Compound & Space group & System & Theory & Mean screening shift of Al 2p3/2 [eV] \\
\hline
Al$_3$Pt$_{17}$Tm$_4$ & P4/mmm & element: Al & DFT-r2SCAN & 0.54 \\